r²SCAN+rVV10 predicts that Sr3BiBr3 (space group I4132) has a net magnetic moment of 0.00 μB per atom.

r²SCAN gives Li4CrU3S8 (space group #12) a net magnetic moment of 0.75 μB per atom.

r²SCAN+rVV10 predicts that monoclinic Na3YCl6 has a net magnetic moment of 0.00 μB per atom.

r²SCAN+rVV10 gives RbCd4P3 (space group P4/mmm) a net magnetic moment of 0.00 μB per atom.

r²SCAN gives Sc4Mn4Si7 (space group #139) a net magnetic moment of 0.00 μB per atom.

r²SCAN gives ScFeGa (space group #38) a net magnetic moment of 0.57 μB per atom.

r²SCAN predicts that La3S4 (space group #220) has a net magnetic moment of 0.00 μB per atom.

r²SCAN predicts that BeTa2O6 (space group #155) has a net magnetic moment of 0.00 μB per atom.

r²SCAN gives Ti2Hf2O7 (space group C2/m) a net magnetic moment of 0.18 μB per atom.

LDA gives Co2Mn3O8 (space group #186) (remark: not the ground state) a net magnetic moment of 0.83 μB per atom.

r²SCAN+U+rVV10 predicts that K2PbMnCl6 (space group C2/m) has a net magnetic moment of 0.00 μB per atom.

r²SCAN+U predicts that Mn2WO5 (space group C2/c) has a net magnetic moment of 0.00 μB per atom.

HSE06 gives Na2CuSbSe4 (space group #121) a net magnetic moment of 0.00 μB per atom.

HSE06 gives Y3NbO7 (space group C2221) a net magnetic moment of 0.00 μB per atom.

PBEsol gives Ti2AgIn (space group #123) a net magnetic moment of 0.16 μB per atom.

r²SCAN gives Ba3Ni17Ga10 (space group #166) a net magnetic moment of 0.00 μB per atom.

MS0 gives TiVCo2Sb2 (space group #115) a net magnetic moment of 0.17 μB per atom.

HSE06 gives Ba7Cu24MgO32 (space group #42) (remark: the magnetic order is undecided) a net magnetic moment of 0.00 μB per atom.

r²SCAN gives Nb2C (space group #62) a net magnetic moment of 0.00 μB per atom.

r²SCAN gives LiAl5S8 (space group F-43m) a net magnetic moment of 0.00 μB per atom.

r²SCAN gives SmAg2Zn (space group R-3m) a net magnetic moment of 1.51 μB per atom.

r²SCAN gives Pt3Mn4 (space group R3) (remark: not the ground state) a net magnetic moment of 2.40 μB per atom.

r²SCAN+rVV10 predicts that C22H20CuN4O6 (space group #2) has a net magnetic moment of 0.02 μB per atom.

r²SCAN+rVV10 gives Pb2MgS3 (space group #123) a net magnetic moment of 0.00 μB per atom.